Mg3Rh2Cu (Cmmm) by PBEsol+DMFT → highest long-lived on-site d-electron moment in the paramagnetic (PM) phase 0.015 μ_B, largest instantaneous d-electron local moment 0.947 μ_B, quasiparticle mass enhancement 1.048
CoAu4Ni2Cu (P4mm) by PBEsol+DMFT → highest long-lived on-site d-electron moment in the paramagnetic (PM) phase 1.721 μ_B, largest instantaneous d-electron local moment 1.901 μ_B
Fe6Pt5Ni (Immm) by PBEsol+DMFT → highest long-lived on-site d-electron moment in the paramagnetic (PM) phase 2.502 μ_B, largest instantaneous d-electron local moment 2.761 μ_B
ZrTi2Pt3Si3 (P3m1), biaxial ε∥ = -2%, (0001) plane by PBEsol+DMFT → highest long-lived on-site d-electron moment in the paramagnetic (PM) phase 0.000 μ_B, largest instantaneous d-electron local moment 1.575 μ_B
Hf3V2O10 (R-3m) by PBEsol+DMFT → highest long-lived on-site d-electron moment in the paramagnetic (PM) phase 1.032 μ_B, largest instantaneous d-electron local moment 1.555 μ_B
HfTi2Se6 (C2/m), biaxial ε∥ = -0.8%, (001) plane by PBEsol+DMFT → highest long-lived on-site d-electron moment in the paramagnetic (PM) phase 0.000 μ_B, largest instantaneous d-electron local moment 1.474 μ_B, quasiparticle mass enhancement 1.113
LuMn6Se8 (Fm-3m) by PBEsol+DMFT (remark: not the ground state) → highest long-lived on-site d-electron moment in the paramagnetic (PM) phase 4.254 μ_B, largest instantaneous d-electron local moment 4.319 μ_B
Fe4CoNi3B4 (Amm2) by PBEsol+DMFT → highest long-lived on-site d-electron moment in the paramagnetic (PM) phase 1.318 μ_B, largest instantaneous d-electron local moment 2.112 μ_B, quasiparticle mass enhancement 2.467
HfFe2Sn3 (Cmmm) by PBEsol+DMFT → highest long-lived on-site d-electron moment in the paramagnetic (PM) phase 0.564 μ_B, largest instantaneous d-electron local moment 1.839 μ_B, quasiparticle mass enhancement 1.577
CrMo2Au12 (I4/m) by PBEsol+DMFT → highest long-lived on-site d-electron moment in the paramagnetic (PM) phase 4.476 μ_B, largest instantaneous d-electron local moment 4.538 μ_B
CrIr2Zn (P4/mmm) by PBEsol+DMFT → highest long-lived on-site d-electron moment in the paramagnetic (PM) phase 0.404 μ_B, largest instantaneous d-electron local moment 2.032 μ_B, quasiparticle mass enhancement 1.236
Mn3Ga5 (Pmmm) by PBEsol+DMFT → highest long-lived on-site d-electron moment in the paramagnetic (PM) phase 3.005 μ_B, largest instantaneous d-electron local moment 3.287 μ_B